Cs2SrH2F2 [I4/mmm] was studied in r²SCAN+rVV10 (remark: with a line 100% as strong at 364 cm⁻¹), where its frequency of the most intense IR-active mode equals 1210 cm⁻¹.